DFT results

With r²SCAN, we obtain for cubic Mn3ZnLi2O8 (space group #198) a cell volume V of 541.0 Å³, a number of formula units Z of 4 and a volume per atom of 9.660 Å³.